* ordered Zn$_{0.4}$Hg$_{0.6}$Te (space group I$\bar{4}$m2, No. 119): Stillinger-Weber (force field) unit-cell volume (20 atoms) 629.0 Å³
* ZrTi7N8 (space group P2/m): PBEsol cell volume 153.9 Å³, number of atoms in the cell 16
* BaAlO$_4$ (space group P1, No. 1): r2SCAN volume of the unit cell 945.6 Å³, number of atoms in the cell 60
* MgCd$_3$Se$_4$ (space group P3m1, No. 156): WC unit cell volume 224.0 Å³, number of formula units Z 1
* Sc$_5$Rh$_2$Al$_4$ (space group Pbam, No. 55): r2SCAN volume of the conventional unit cell 408.3 Å³, number of atoms in the cell 22
* Ba2AgCuBi2 (space group P-6m2): r2SCAN unit-cell volume 194.0 Å³, number of atoms in the cell 6
* SnGeO$_3$ (space group R$\bar{3}$, No. 148): r2SCAN+rVV10 unit cell volume (hexagonal axes) 438.0 Å³, number of atoms in the cell 30, volume per atom 14.60 Å³
* HfTaInC (space group R3m): r2SCAN cell volume (hexagonal axes) 197.0 Å³, number of atoms in the cell 12
* Ti$_2$N (space group R$\bar{3}$m, No. 166): PBE unit-cell volume (hexagonal axes, Z = 3) 113.5 Å³, volume per atom 12.61 Å³
* MgSe (space group P4$_2$/mnm, No. 136): PBEsol conventional cell volume 218.3 Å³, number of atoms in the cell 8
* Ti$_7$V$_2$B$_6$C$_5$ (space group Cmmm, No. 65): r2SCAN unit-cell volume 379.6 Å³, number of atoms in the cell 40, volume per atom 9.490 Å³
* LiSmTe2 (space group R-3m): PBEsol cell volume (hexagonal axes, Z = 3) 342.7 Å³